DFT results

We ran r2SCAN on Ta2Zr2C3 in C2/m, no. 12 and found that its unit cell volume is 188.8 Å³ and its number of formula units Z is 2.
We ran PET-OMat-S (machine-learned potential) on HfMgCu2Se4 in P-3m1, no. 164 and found that its unit cell volume is 192.1 Å³, its number of formula units Z is 1 and its volume per atom is 24.02 Å³.
When NiPt5Ge3 in Amm2, no. 38 is calculated with r2SCAN+rVV10, the volume of the unit cell (18 atoms) is 265.4 Å³.
We ran r2SCAN on Mn2Co4RhGa8 in P4/mmm and found that its cell volume is 202.3 Å³ and its number of formula units Z is 1.
When spinel Al2CdO4 in Fd-3m, no. 227 is calculated with BEEF-vdW, the conventional cell volume (56 atoms) is 612.9 Å³.
When CdCaO2 in R-3m, no. 166 is calculated with PET-OMAD-S (machine-learned potential), the volume of the unit cell (hexagonal axes, Z = 3) is 158.0 Å³ and the volume per atom is 13.17 Å³.
We ran r2SCAN on CuAu3Sb4 in P2/m, no. 10 and found that its cell volume V (8 atoms) is 181.0 Å³.
When Ca2SrBaAs2O in I4mm, no. 107 is calculated with MS2, the volume of the unit cell (Z = 2) is 359.4 Å³.
When Hf4N in Cmmm is calculated with HISS, the cell volume is 185.9 Å³, the number of atoms in the cell is 10 and the volume per atom is 18.59 Å³.
When Pb2Ti6O in P-3m1, no. 164 is calculated with r2SCAN+rVV10, the conventional cell volume is 147.2 Å³ and the number of formula units Z is 1.
When GaIr2Co2Mn2Si in P-4m2, no. 115 is calculated with r2SCAN, the volume of the unit cell (8 atoms) is 100.6 Å³.
When ZrTi2Pd5 in P4/mmm is calculated with r2SCAN, the unit cell volume (8 atoms) is 128.7 Å³.